DFT results

Holes in RbAuI3 (space group C2/m) was studied in HSE06 + spin-orbit coupling, where its Seebeck coefficient α for a doping density of 1e+18/cm³ at 300 K equals 507 μV K⁻¹, its Seebeck coefficient α for a doping density of 1e+19/cm³ at 300 K equals 311 μV K⁻¹, its Seebeck coefficient α for a doping density of 1e+20/cm³ at 300 K equals 137 μV K⁻¹ and its Seebeck coefficient α for a doping density of 1e+21/cm³ at 300 K equals 40 μV K⁻¹.
N-type conduction in BaCa$_{2}$MgSi$_{2}$O$_{8}$ (space group P$\bar{3}$m1) was studied in HSE06 + spin-orbit coupling, where its Seebeck coefficient α for a doping density of 1e+18/cm³ at 300 K equals -384 μV K⁻¹, its Seebeck coefficient α for a doping density of 1e+19/cm³ at 300 K equals -196 μV K⁻¹ and its Seebeck coefficient α for a doping density of 1e+20/cm³ at 300 K equals -60 μV K⁻¹.